Computed values

1. cubic BAs: diffusion Monte Carlo on cohesion (with LDA's fixed nodes, against r2SCAN) correction by diffusion Monte Carlo to the cohesive energy 0.01 eV per atom